First-principles data

Formula, Method, Remark, Result
P63/mmc V2AlC(0001) on R-3m B13C2(0001), r²SCAN+rVV10, -, work of separation 5.80 J/m²; shortest distance across 2.15 Å; contact potential 0.01 eV
CdTe(111)B/Li2O(111) interface, r²SCAN+rVV10, -, work of separation 0.53 J/m²; shortest distance across 2.14 Å; interface dipole 1.06 eV
"CoS2(100)/Cu(100) interface, coincidence cell 2", r²SCAN+rVV10, -, work of separation 1.39 J/m²; shortest distance across 2.20 Å; contact potential -0.0530 eV
ZnV2O6(10-1)/ScVO4(101) interface, r²SCAN+rVV10, -, work of separation 0.807 J/m²; shortest distance across 2.06 Å; interface dipole 0.998 eV
FeNi3(100)/MgSc2S4(100) interface, r²SCAN+rVV10, this method failed a lab check: work of separation, work of separation 1.90 J/m²
VIr3(110)/AlSb(110) interface, r²SCAN+rVV10, this method failed a lab check: work of separation, work of separation 3.27 J/m²
hexagonal La(0001)/ZnF2(100) interface, r²SCAN+rVV10, this method failed a lab check: work of separation, work of separation 2.69 J/m²
Fm-3m KCl(100) on Pnma GeS(100), r²SCAN+rVV10, -, work of separation 0.293 J/m²; shortest distance across 3.18 Å; interface dipole -0.459 eV
Cs2SnCl6(111)/SrV2O6(100) interface, r²SCAN+rVV10, -, work of separation 0.117 J/m²; shortest distance across 3.11 Å; interface dipole 0.0419 eV
Li2Se(111)/RbTbSe2(0001) interface, r²SCAN+rVV10, -, work of separation 0.319 J/m²; shortest distance across 2.82 Å; interface dipole 1.61 eV
ZnSiN2(010)/CaF2(110) interface, r²SCAN+rVV10, -, work of separation 1.25 J/m²; shortest distance across 1.68 Å; interface dipole 2.88 eV
hexagonal MoS2(0001)/Ge(111) interface, r²SCAN+rVV10, -, work of separation 0.445 J/m²; shortest distance across 2.81 Å; interface dipole 0.191 eV
RuAl(100)/ZnSb2O6(100) interface, r²SCAN+rVV10, this method failed a lab check: work of separation, work of separation 2.94 J/m²
Bi2TeO6(010)/Sr3Ti2O7(001) interface, r²SCAN+rVV10, -, work of separation 1.62 J/m²; shortest distance across 2.18 Å; interface dipole 3.21 eV
BeTe(100)/Ba2ZnO3(001) interface, r²SCAN+rVV10, -, work of separation 1.62 J/m²; shortest distance across 1.46 Å; interface dipole 3.05 eV
LiH(100)/SrTiO3(100) interface, r²SCAN+rVV10, -, work of separation 1.48 J/m²; shortest distance across 1.97 Å; interface dipole -0.198 eV